First-principles data

Q: What does HSE06 hybrid DFT give for hole transport in cubic NdAlO<sub>3</sub>?
A: The S at carrier concentration 1e+18 cm⁻³ and T = 900 K is 792 μV/K, the S at carrier concentration 1e+19 cm⁻³ and T = 900 K is 594 μV/K, the S at carrier concentration 1e+20 cm⁻³ and T = 900 K is 397 μV/K and the S at carrier concentration 1e+21 cm⁻³ and T = 900 K is 211 μV/K.

Task: estimate the rSCAN result for Al<sub>5</sub>N<sub>3</sub>As<sub>2</sub> (space group I4/mmm).
Answer: D(E) averaged from about 0.2 eV below to about 0.2 eV above E<sub>F</sub> 0.120 states/eV per atom